First-principles data

r2SCAN+rVV10 run on C20H26N4O6 in P-1 finished: a-axis electron effective mass = 1.9 m₀